Formula; Theory; Remark; Result
Al0.8125Ga0.1875As0.5P0.5/In0.125Al0.1875Ga0.6875As heterojunction, pseudomorphic on GaAs(001); HSE06 + spin-orbit coupling; -; "Ec(second layer) - Ec(first layer) 0.0749 eV; Ev(first layer) - Ev(second layer) -0.599 eV; calculated band gap Eg of the first layer 1.91 eV; calculated band gap Eg of the second layer 1.38 eV"
SiGe (25% Ge)/SiGe (6.25% Ge) heterojunction, pseudomorphic on Si0.75Ge0.25(001); HSE06 + spin-orbit coupling; -; "Ec(second layer) - Ec(first layer) -0.156 eV; Ev(first layer) - Ev(second layer) 0.113 eV; calculated band gap Eg of the first layer 1.020 eV; calculated band gap Eg of the second layer 0.978 eV"
In0.625Al0.25Ga0.125As0.875P0.125/InP heterojunction, pseudomorphic on InP(001); HSE06 + spin-orbit coupling; -; "Ec(second layer) - Ec(first layer) 0.0561 eV; Ev(first layer) - Ev(second layer) 0.270 eV; calculated band gap Eg of the first layer 1.06 eV; calculated band gap Eg of the second layer 1.38 eV"
β-Al0.25Ga1.75O3/β-Al0.75In0.25GaO3 on β-Al0.75Ga1.25O3(001); a dielectric-dependent hybrid + spin-orbit coupling; -; "Ec(second layer) - Ec(first layer) 0.201 eV; calculated band gap Eg of the first layer 5.41 eV; calculated band gap Eg of the second layer 5.61 eV"
ZnSe/ZnMgSe (25% Zn) heterojunction, pseudomorphic on ZnSe(001); HSE06 + spin-orbit coupling; -; "Ec(second layer) - Ec(first layer) 0.199 eV; Ev(first layer) - Ev(second layer) 0.604 eV; calculated band gap Eg of the first layer 2.32 eV; calculated band gap Eg of the second layer 3.13 eV"
AgTaO3/PbHf0.25Ge0.75O3 on PbHf0.25Ge0.75O3(001); a dielectric-dependent hybrid + spin-orbit coupling; this method failed a lab check: barrier for electrons; Ec(second layer) - Ec(first layer) -0.0400 eV
InGaN (31.25% In)/In0.3125Al0.375Ga0.3125N heterojunction, pseudomorphic on Mg0.3125Zn0.6875O(0001); HSE06 + spin-orbit coupling; -; "Ec(second layer) - Ec(first layer) 0.442 eV; calculated band gap Eg of the first layer 1.98 eV; calculated band gap Eg of the second layer 2.69 eV"
In0.375Al0.5Ga0.125As/AlAsSb (68.75% Sb) heterojunction, pseudomorphic on InP(001); HSE06 + spin-orbit coupling; -; "Ec(second layer) - Ec(first layer) 0.388 eV; Ev(first layer) - Ev(second layer) -0.440 eV; calculated band gap Eg of the first layer 1.375 eV; calculated band gap Eg of the second layer 1.324 eV"
InAlAs (12.5% In)/AlAs heterojunction, pseudomorphic on AlAs0.875Sb0.125(001); HSE06 + spin-orbit coupling; -; "Ec(second layer) - Ec(first layer) -0.0958 eV; Ev(first layer) - Ev(second layer) 0.0631 eV; calculated band gap Eg of the first layer 1.93 eV; calculated band gap Eg of the second layer 1.90 eV"
Si0.59375Ge0.40625/Si on Si0.59375Ge0.40625(001); HSE06 + spin-orbit coupling; -; "Ec(second layer) - Ec(first layer) -0.346 eV; Ev(first layer) - Ev(second layer) 0.221 eV; calculated band gap Eg of the first layer 0.978 eV; calculated band gap Eg of the second layer 0.854 eV"
In0.125Ga0.875As0.375Sb0.625/GaAsSb (68.75% Sb) heterojunction, pseudomorphic on InP(001); HSE06 + spin-orbit coupling; -; "Ec(second layer) - Ec(first layer) 0.137 eV; Ev(first layer) - Ev(second layer) -0.0167 eV; calculated band gap Eg of the first layer 0.531 eV; calculated band gap Eg of the second layer 0.652 eV"
β-Al1.25In0.5Ga0.25O3/β-(In0.125Ga0.875)2O3 heterojunction, pseudomorphic on β-(In0.125Ga0.875)2O3(010); a dielectric-dependent hybrid + spin-orbit coupling; -; "Ec(second layer) - Ec(first layer) -0.653 eV; calculated band gap Eg of the first layer 5.499 eV; calculated band gap Eg of the second layer 4.747 eV"
SrZrO3/Ba0.5Pb0.5TiO3 heterojunction, pseudomorphic on YInO3(001); a dielectric-dependent hybrid + spin-orbit coupling; this method failed a lab check: barrier for electrons; Ec(second layer) - Ec(first layer) -1.925 eV
InPSb (56.25% Sb)/InAlSb (12.5% In) heterojunction, pseudomorphic on In0.6875Al0.3125Sb(001); HSE06 + spin-orbit coupling; -; "Ec(second layer) - Ec(first layer) 0.893 eV; Ev(first layer) - Ev(second layer) 0.053 eV; calculated band gap Eg of the first layer 0.137 eV; calculated band gap Eg of the second layer 1.082 eV"
YLuO3/KTaO3 heterojunction, pseudomorphic on YLuO3(001); a dielectric-dependent hybrid + spin-orbit coupling; this method failed a lab check: barrier for electrons; Ec(second layer) - Ec(first layer) -3.00 eV
InAlN (25% In)/AlN heterojunction, pseudomorphic on GaN(0001); HSE06 + spin-orbit coupling; -; "Ec(second layer) - Ec(first layer) 1.26 eV; calculated band gap Eg of the first layer 3.57 eV; calculated band gap Eg of the second layer 5.08 eV"
AlGaN (18.75% Al)/In0.125Al0.8125Ga0.0625N heterojunction, pseudomorphic on GaN(10−10); HSE06 + spin-orbit coupling; -; "Ec(second layer) - Ec(first layer) 0.268 eV; calculated band gap Eg of the first layer 3.50 eV; calculated band gap Eg of the second layer 4.07 eV"
MgSTe (62.5% Te)/InAsSb (25% Sb) heterojunction, pseudomorphic on InAs(110); HSE06 + spin-orbit coupling; this method failed a lab check: barrier for electrons; Ec(second layer) - Ec(first layer) -1.342 eV
GaAs/AlAsP (68.75% P) heterojunction, pseudomorphic on GaP0.75Sb0.25(001); HSE06 + spin-orbit coupling; -; "Ec(second layer) - Ec(first layer) -0.285 eV; Ev(first layer) - Ev(second layer) 0.891 eV; calculated band gap Eg of the first layer 1.36 eV; calculated band gap Eg of the second layer 1.96 eV"
LaAl0.25Ga0.75O3/SrSn0.75Ti0.25O3 heterojunction, pseudomorphic on SrTiO3(001); a dielectric-dependent hybrid + spin-orbit coupling; this method failed a lab check: barrier for electrons; Ec(second layer) - Ec(first layer) -1.007 eV
GaAs/AlGaAs (75% Al) heterojunction, pseudomorphic on Al0.25Ga0.75As(110); HSE06 + spin-orbit coupling; -; "Ec(second layer) - Ec(first layer) 0.234 eV; Ev(first layer) - Ev(second layer) 0.433 eV; calculated band gap Eg of the first layer 1.295 eV; calculated band gap Eg of the second layer 1.962 eV"
SiGe (59.375% Ge)/Ge heterojunction, pseudomorphic on Ge(110); HSE06 + spin-orbit coupling; -; "Ec(second layer) - Ec(first layer) 0.080 eV; Ev(first layer) - Ev(second layer) -0.262 eV; calculated band gap Eg of the first layer 0.899 eV; calculated band gap Eg of the second layer 0.716 eV"
AlAsSb (50% Sb)/GaAsSb (68.75% Sb) heterojunction, pseudomorphic on InP(001); HSE06 + spin-orbit coupling; -; "Ec(second layer) - Ec(first layer) -0.262 eV; Ev(first layer) - Ev(second layer) -0.652 eV; calculated band gap Eg of the first layer 1.566 eV; calculated band gap Eg of the second layer 0.652 eV"
AlGaN (6.25% Al)/AlGaN (50% Al) heterojunction, pseudomorphic on GaN(0001); HSE06 + spin-orbit coupling; -; "Ec(second layer) - Ec(first layer) 0.491 eV; calculated band gap Eg of the first layer 3.346 eV; calculated band gap Eg of the second layer 4.121 eV"
Si/SiGe (21.875% Ge) heterojunction, pseudomorphic on Si(110); HSE06 + spin-orbit coupling; -; "Ec(second layer) - Ec(first layer) 0.056 eV; Ev(first layer) - Ev(second layer) -0.240 eV; calculated band gap Eg of the first layer 1.123 eV; calculated band gap Eg of the second layer 0.938 eV"
β-Ga2O3/β-AlIn0.5Ga0.5O3 heterojunction, pseudomorphic on β-Al0.25Ga1.75O3(010); a dielectric-dependent hybrid + spin-orbit coupling; -; "Ec(second layer) - Ec(first layer) 0.022 eV; calculated band gap Eg of the first layer 5.107 eV; calculated band gap Eg of the second layer 5.156 eV"
Si0.625Ge0.25Sn0.125/Ge heterojunction, pseudomorphic on Ge(110); HSE06 + spin-orbit coupling; -; "Ec(second layer) - Ec(first layer) 0.194 eV; Ev(first layer) - Ev(second layer) -0.305 eV; calculated band gap Eg of the first layer 0.828 eV; calculated band gap Eg of the second layer 0.716 eV"
ZnCdS (62.5% Zn)/MgS heterojunction, pseudomorphic on GaAs(110); HSE06 + spin-orbit coupling; -; "Ec(second layer) - Ec(first layer) 0.978 eV; Ev(first layer) - Ev(second layer) 0.993 eV; calculated band gap Eg of the first layer 2.562 eV; calculated band gap Eg of the second layer 4.532 eV"
Al0.9375Ga0.0625As0.6875P0.3125/In0.125Al0.3125Ga0.5625P heterojunction, pseudomorphic on GaAs(001); HSE06 + spin-orbit coupling; -; "Ec(second layer) - Ec(first layer) 0.069 eV; Ev(first layer) - Ev(second layer) -0.126 eV; calculated band gap Eg of the first layer 1.924 eV; calculated band gap Eg of the second layer 1.866 eV"
In0.6875Ga0.3125As0.1875Sb0.8125/In0.125Al0.375Ga0.5Sb heterojunction, pseudomorphic on InAs(001); HSE06 + spin-orbit coupling; -; "Ec(second layer) - Ec(first layer) 0.723 eV; Ev(first layer) - Ev(second layer) 0.156 eV; calculated band gap Eg of the first layer 0.135 eV; calculated band gap Eg of the second layer 1.013 eV"